DFT results

CoLa2CaSr (space group P4/mmm) by r2SCAN => σ_abs/V for a small spherical nanoparticle in water at λ = 400–700 nm 26 μm²/μm³, σ_abs/V for a small spherical nanoparticle in water at λ = 700–1350 nm 6.7 μm²/μm³
MnNi6Ir (space group P4/mmm) by r2SCAN => CIE 1976 lightness 84, a* 1, yellowness (b*) 1, CIE 1976 a,b chroma 1
IrKS2 (space group P-3m1), (10-11) surface by r2SCAN => surface formation energy 0.68 J/m2
PdFeNa2O4 (space group P2/m) by HSE06 => highest Fe on-site moment magnitude within atom-centered spheres 4.01 μ_B, highest Pd on-site moment magnitude within atom-centered spheres 0.57 μ_B, highest O on-site moment magnitude within atom-centered spheres 0.20 μ_B
WSi2 on a CdTe(110) substrate by r2SCAN with HSE06 band edges (remark: this method failed a lab check: a barrier's change between two contacts on one III–V crystal; this method failed a lab check: a barrier's change between two nitrides or other such compounds on Si or Ge) => Schottky barrier Φn 0.31 eV, Schottky barrier Φp 0.93 eV
InAuPtZr (space group F-43m) by r2SCAN => formation enthalpy -0.72 eV atom⁻¹
PtTiCa2O6 (space group I4/m) by r2SCAN0 => volume 11.2 Å³ per atom
VAuK2S4 (space group Fddd) by r2SCAN+rVV10 => principal EFG component Vzz at the K site -1.54 ×10²¹ V/m², (Vxx − Vyy)/Vzz at the K site 0.84, magnitude of e²qQ/h at the K site 2.24 MHz, maximum potassium nuclear quadrupole resonance (NQR) frequency 1.25 MHz, principal EFG component Vzz at the V site 0.195 ×10²¹ V/m²
CoLi2Si2O6 (space group Fdd2) by r2SCAN+U => energy above hull (E_hull) 11 meV atom⁻¹, theoretical density 3.02 g/cc
Y2NBi (space group P4/nmm), +2% biaxial strain parallel to (110) by r2SCAN (remark: without LO-TO splitting) => highest optical phonon frequency at Γ 492 1/cm
Sc2BaF8 (space group C2) by r2SCAN (remark: signs depend on the cell's orientation) => frequency-doubling coefficient d22 0.63 pm/V, frequency-doubling coefficient d23 -0.37 pm/V, frequency-doubling coefficient d14 0.31 pm/V, frequency-doubling coefficient d16 -0.10 pm/V
Bi2Sc6PS3 (space group C2/m) by HSE06 => volume 20.7 Å³ per atom